First-principles data

[DFT (PBE)] In8 S1 Se1 Te6 (Cmm2): unit cell volume = 1043 Å³, number of atoms in the cell = 32
[r2SCAN meta-GGA] As2 Au1 Hf6 (P6̄2m): unit cell volume (Z = 1) = 177.2 Å³